Computed values

amorphous aluminum boron silicon oxynitride (Al₀.₅₄B₀.₂₆Si₀.₂O₀.₆₄N₀.₆₄)
functional: r²SCAN+rVV10
remark: a learned potential made the glass
harmonic phonon specific heat at 100 K: 0.213 kJ/(kg K)
harmonic phonon specific heat at 150 K: 0.382 kJ/(kg K)
harmonic phonon specific heat at 200 K: 0.537 kJ/(kg K)
harmonic phonon specific heat at 250 K: 0.670 kJ/(kg K)
harmonic phonon specific heat at 300 K: 0.781 kJ/(kg K)
harmonic phonon specific heat at 400 K: 0.944 kJ/(kg K)

amorphous Sn46In27Al16Zn11 oxide
functional: r²SCAN+rVV10
remark: a learned potential made the glass
harmonic phonon specific heat at 100 K: 0.168 kJ/(kg K)
harmonic phonon specific heat at 150 K: 0.252 kJ/(kg K)
harmonic phonon specific heat at 200 K: 0.318 kJ/(kg K)
harmonic phonon specific heat at 250 K: 0.368 kJ/(kg K)
harmonic phonon specific heat at 300 K: 0.405 kJ/(kg K)
harmonic phonon specific heat at 400 K: 0.452 kJ/(kg K)

a-Se₀.₆₄Sb₀.₁₇Te₀.₁Ge₀.₀₉
functional: r²SCAN+rVV10
remark: a learned potential made the glass
harmonic phonon specific heat at 500 K: 0.271 kJ/(kg K)
harmonic phonon specific heat at 600 K: 0.273 kJ/(kg K)

a-SiNH (atomic ratio Si:N:H = 46:33:21, 2.543 g/cm3)
functional: r²SCAN+rVV10
remark: a learned potential made the glass
harmonic phonon specific heat at 100 K: 0.216 kJ/(kg K)
harmonic phonon specific heat at 150 K: 0.381 kJ/(kg K)
harmonic phonon specific heat at 200 K: 0.531 kJ/(kg K)
harmonic phonon specific heat at 250 K: 0.662 kJ/(kg K)
harmonic phonon specific heat at 300 K: 0.771 kJ/(kg K)
harmonic phonon specific heat at 400 K: 0.934 kJ/(kg K)

a-Zn₀.₅₂Ge₀.₂₈W₀.₂O₁.₆₈
functional: r²SCAN+rVV10
remark: a learned potential made the glass
harmonic phonon specific heat at 100 K: 0.200 kJ/(kg K)
harmonic phonon specific heat at 150 K: 0.281 kJ/(kg K)
harmonic phonon specific heat at 200 K: 0.342 kJ/(kg K)
harmonic phonon specific heat at 250 K: 0.388 kJ/(kg K)
harmonic phonon specific heat at 300 K: 0.423 kJ/(kg K)
harmonic phonon specific heat at 400 K: 0.471 kJ/(kg K)

amorphous Sb17Ge5Se58Te20
functional: r²SCAN+rVV10
remark: a learned potential made the glass
harmonic phonon specific heat at 500 K: 0.257 kJ/(kg K)
harmonic phonon specific heat at 600 K: 0.258 kJ/(kg K)

a-Si₀.₃₈Zr₀.₃₆La₀.₂₆O₁.₈₇
functional: r²SCAN+rVV10
remark: a learned potential made the glass
harmonic phonon specific heat at 500 K: 0.563 kJ/(kg K)
harmonic phonon specific heat at 600 K: 0.587 kJ/(kg K)

a-Si₀.₆₆Al₀.₂₂Ca₀.₁₂O₁.₇₇
functional: r²SCAN+rVV10
remark: a learned potential made the glass; the cells have voids
harmonic phonon specific heat at 100 K: 0.271 kJ/(kg K)
harmonic phonon specific heat at 150 K: 0.424 kJ/(kg K)
harmonic phonon specific heat at 200 K: 0.552 kJ/(kg K)
harmonic phonon specific heat at 250 K: 0.657 kJ/(kg K)
harmonic phonon specific heat at 300 K: 0.744 kJ/(kg K)
harmonic phonon specific heat at 400 K: 0.874 kJ/(kg K)

amorphous Ni₀.₆B₀.₂₅Fe₀.₁₅ alloy
functional: r2SCAN
remark: a learned potential made the glass
harmonic phonon specific heat at 500 K: 0.504 kJ/(kg K)
harmonic phonon specific heat at 600 K: 0.513 kJ/(kg K)

a-Si₀.₅₈Nb₀.₃Zr₀.₀₇Ti₀.₀₅O₂.₁₅
functional: r²SCAN+rVV10
remark: a learned potential made the glass
harmonic phonon specific heat at 500 K: 0.740 kJ/(kg K)
harmonic phonon specific heat at 600 K: 0.780 kJ/(kg K)

a-ZnSnOx (Zn:Sn = 71:29)
functional: r²SCAN+rVV10
remark: a learned potential made the glass
harmonic phonon specific heat at 100 K: 0.204 kJ/(kg K)
harmonic phonon specific heat at 150 K: 0.293 kJ/(kg K)
harmonic phonon specific heat at 200 K: 0.360 kJ/(kg K)
harmonic phonon specific heat at 250 K: 0.409 kJ/(kg K)
harmonic phonon specific heat at 300 K: 0.444 kJ/(kg K)
harmonic phonon specific heat at 400 K: 0.488 kJ/(kg K)

a-Ge₀.₄₃Se₀.₄As₀.₁₇
functional: r²SCAN+rVV10
remark: a learned potential made the glass
harmonic phonon specific heat at 100 K: 0.224 kJ/(kg K)
harmonic phonon specific heat at 150 K: 0.271 kJ/(kg K)
harmonic phonon specific heat at 200 K: 0.294 kJ/(kg K)
harmonic phonon specific heat at 250 K: 0.306 kJ/(kg K)
harmonic phonon specific heat at 300 K: 0.313 kJ/(kg K)
harmonic phonon specific heat at 400 K: 0.320 kJ/(kg K)

amorphous As50Te50
functional: r²SCAN+rVV10
remark: a learned potential made the glass
harmonic phonon specific heat at 100 K: 0.189 kJ/(kg K)
harmonic phonon specific heat at 150 K: 0.216 kJ/(kg K)
harmonic phonon specific heat at 200 K: 0.228 kJ/(kg K)
harmonic phonon specific heat at 250 K: 0.234 kJ/(kg K)
harmonic phonon specific heat at 300 K: 0.238 kJ/(kg K)
harmonic phonon specific heat at 400 K: 0.241 kJ/(kg K)

a-Se₀.₄₈Te₀.₃₉Sb₀.₁₃
functional: r²SCAN+rVV10
remark: a learned potential made the glass
harmonic phonon specific heat at 100 K: 0.193 kJ/(kg K)
harmonic phonon specific heat at 150 K: 0.216 kJ/(kg K)
harmonic phonon specific heat at 200 K: 0.226 kJ/(kg K)
harmonic phonon specific heat at 250 K: 0.231 kJ/(kg K)
harmonic phonon specific heat at 300 K: 0.234 kJ/(kg K)
harmonic phonon specific heat at 400 K: 0.237 kJ/(kg K)

amorphous aluminum scandium oxynitride (Al₀.₈Sc₀.₂O₀.₈₃N₀.₄₄₇)
functional: r²SCAN+rVV10
remark: a learned potential made the glass
harmonic phonon specific heat at 500 K: 0.952 kJ/(kg K)
harmonic phonon specific heat at 600 K: 1.00 kJ/(kg K)

a-C-Si-N (17 at.% Si and 6 at.% N, balance C, 2.705 g/cm3)
functional: r²SCAN+rVV10
remark: a learned potential made the glass; the alloy has partly unmixed
harmonic phonon specific heat at 500 K: 1.13 kJ/(kg K)
harmonic phonon specific heat at 600 K: 1.25 kJ/(kg K)